First-principles data

Crystal  Space group  Functional  Unit cell volume (20 atoms) [Å³]
CdZn4S3Te2  Imm2  AM05  475.4